{"formula": "Cr2MgGe4O12", "sg": "C2", "xc": "r2SCAN+U and HSE06", "remark": "signs depend on the cell's orientation", "piezoelectric constant d14 [pC/N]": -0.3, "piezoelectric constant d16 [pC/N]": -1.8, "piezoelectric constant d21 [pC/N]": -10.7, "piezoelectric constant d22 [pC/N]": 4.9, "piezoelectric constant d23 [pC/N]": 8.4, "piezoelectric constant d25 [pC/N]": 4.4}
{"formula": "Bi2GaKRb2", "sg": "Ibam", "xc": "r2SCAN+rVV10", "electron effective mass mn* (density of states) [m₀]": 0.088, "effective density of states at the conduction band edge at 300 K [per cm³]": 6.6e+17, "energy of the next conduction band above the lowest one [eV]": 0.74, "hole effective mass mh* [m₀]": 1.4, "effective hole mass for density of states calculations [m₀]": 3.1, "NV (300 K) [per cm³]": 1.3e+20}
{"formula": "Ta3Ge", "sg": "I-4", "case": "at 300 K", "xc": "DFT-r2SCAN", "remark": "metallic, and in good metals electrons carry most of the heat; the lattice part leaves out scattering by electrons, so may be too high", "phonon thermal conductivity along the a axis [W/m·K]": 4.5, "b-direction phonon thermal conductivity kph [W/m·K]": 4.5, "c-axis phonon thermal conductivity kph [W/m·K]": 7.7}
{"formula": "Y2SnTe", "sg": "P4/mmm", "xc": "r2SCAN+rVV10", "formation enthalpy [eV atom⁻¹]": -1.28}
{"formula": "InNiF6", "sg": "P-1", "case": "at 600 K", "xc": "r2SCAN+U", "phonon thermal conductivity along the a axis [W/m·K]": 2.3, "b-direction phonon thermal conductivity kph [W/m·K]": 2.5, "c-axis phonon thermal conductivity kph [W/m·K]": 2.8}
{"formula": "C10H8N2O8", "sg": "P2_1/c", "xc": "r2SCAN+rVV10", "ratio of bulk to shear moduli (K/G)": 2.60, "compressional wave velocity [km/s]": 4.48, "transverse elastic wave velocity vt [km/s]": 2.26, "average elastic wave velocity vm [km/s]": 2.53, "ΘD [K]": 360, "κph,min [W/m·K]": 1.1}
{"formula": "Pd2SrP2", "sg": "I4/mmm", "xc": "DFT-r2SCAN", "elastic shear modulus [GPa]": 53.4, "tensile modulus [GPa]": 138, "Poisson coefficient": 0.30, "mass per unit volume [g/cm³]": 6.82, "bulk modulus (K) [GPa]": 112, "universal anisotropy": 0.20}
{"formula": "W2CuYO8", "sg": "P-1", "case": "Zr_Y", "xc": "r2SCAN with HSE06 band edges", "remark": "further charges may be stable", "emission FWHM at 300 K for hole capture in charge state 0 [eV]": 0.49}
{"formula": "TlPu(CO3)2", "sg": "C2/c", "xc": "r2SCAN+U", "magnitude of the spin contribution to the plutonium magnetic moment in the presence of SOC [μ_B]": 4.30}
{"formula": "YScO3", "sg": "Ia-3", "case": "chemically disordered alloy", "xc": "DFT-HSE06", "bandgap calculated with spin–orbit coupling (SOC) [eV]": 5.82, "computed min. direct gap [eV]": 5.87, "measured": "YScO3 (phase not stated): band gap 5.8 eV (film, co-sputtered on Ge)"}
{"formula": "BaFe2Se4O12", "sg": "P2/c", "case": "at 600 K", "xc": "r2SCAN+U", "wavenumber below which modes carry 50% of the heat in a polycrystal with 100 nm grains [cm-1]": 53, "wavenumber below which modes carry 90% of the heat in a polycrystal with 100 nm grains [cm-1]": 287}
{"formula": "IrRuMgSi", "sg": "F-43m", "xc": "DFT-r2SCAN", "D(EF) [per eV per atom]": 0.30}